Computed values

| crystal | symmetry | system | method | energy of cleavage [J/m2] |
|---|---|---|---|---|
| ordered W0.5Mo0.5Se2 | No. 51 | 2D slab, number of layers: 3 | PBE+D3(BJ) | 0.59 |
| Mo2S3Se | Cm | sheet, 1 layer | PET-OMat-S+D3(BJ) (machine-learned potential) | 0.51 |
| γ-GaSe | - | 2D slab, number of layers: 3 | rVV10 | 0.32 |
| Sn3S2Se4 | C2/m | sheet, 2 layers | PBE+D3(BJ) | 0.35 |